First-principles data

[r2SCAN+rVV10] Sr3ZnBi (space group C2/m): Fermi-level density of states g(EF) in the presence of SOC = 0.31 per eV per atom
[r²SCAN] TaNi12Si3 (space group P4/mmm): principal component of the electric field gradient at the tantalum site = 5.38 ×10²¹ V/m², EFG asymmetry (Ta) = 0.00, modulus of the tantalum nuclear quadrupole coupling e²Qq/h = 412 MHz, highest zero-field quadrupole resonance frequency of the Ta nuclei = 88.4 MHz
[r²SCAN] La4Ag3 (space group I4/mmm): DOS at the Fermi level = 0.80 per eV per atom
[r2SCAN+rVV10] CdCl2 (space group R-3m), at 300 K: cubic force at classical thermal amplitudes (% of harmonic) = 25, 100 × τ_4ph⁻¹/τ_total⁻¹ for heat-carrying modes = 14, coherences' conductivity κC as a percentage of total lattice thermal conductivity = 5
[r²SCAN] Np2PuScP4 (space group P2/m): computed Eg^SOC = 0.00 eV
[r2SCAN+U+rVV10] KFe2VCl8 (space group P-1): net magnetic moment μ = 0.00 Bohr magnetons per atom
[r2SCAN+rVV10] BaYAgSe3 (space group P21/m): energy above the convex hull = 8 meV/atom, cohesive energy (E_coh) = 4.78 eV atom⁻¹, volumetric mass density = 5.73 g/cm3
[r²SCAN] Zr2PTe (space group R3m): zirconium 4d occupation number per atom = 3.2, barycentre of the filled part of the Zr 4d band referenced to the Fermi energy = -3.19 eV, phosphorus 3p occupation number per atom = 3.7, barycentre of the filled part of the P 3p band referenced to the Fermi energy = -4.53 eV, tellurium 5s occupation number per atom = 1.7, barycentre of the filled part of the Te 5s band referenced to the Fermi energy = -12.74 eV
[r2SCAN+rVV10] GeHTe (space group P-1): mean atoms-in-molecules (AIM) basin volume for Ge = 20.7 Å³, mean atoms-in-molecules (AIM) basin volume for H = 9.3 Å³, mean atoms-in-molecules (AIM) basin volume for Te = 40.8 Å³
[r²SCAN] AcRhSi3(011) surface (space group Cmcm): vacuum work function = 3.52 eV
[HSE06] wurtzite GaN, complex formed by a Si-for-Ga substitution and an Al-for-Ga substitution (remark: shallow levels aren't counted): only stable charge state = 1 e
[r2SCAN+U+rVV10] FeZrI6 (space group P-31m): principal component of the electric field gradient at the iodine site = -25.0 ×10²¹ V/m², EFG asymmetry (I) = 0.61, modulus of the iodine nuclear quadrupole coupling e²Qq/h = 416 MHz, highest zero-field quadrupole resonance frequency of the I nuclei = 117 MHz
[vdW-DF-cx] CsMg4PAs2 (space group P4/mmm): lowest zone-center optical phonon frequency (negative if imaginary) = 51.79 1/cm
[HSE06] zinc blende SiGe (remark: doubtful: two programs disagree under PBEsol): E − E(P4322 ordering) = 4.975 meV/atom
[r2SCAN+U] BaFe2O4 (space group P21): largest atomic magnetic moment = 3.67 Bohr magnetons, saturation magnetization = 0.00 T, energetic preference for ferromagnetism over the lowest-lying alternative ordering = -306 meV per magnetic atom [observed: BaFe2O4 (Cmc21): ordered moment 4.58 μB (for Fe)]
[r2SCAN+rVV10 with HSE06 band edges] SiC (110) (F-43m)/AgGaTe2 (110) interface: valence-band edge of SiC above that of AgGaTe2 = -1.16 eV, conduction-band edge of SiC above that of AgGaTe2 = 0.01 eV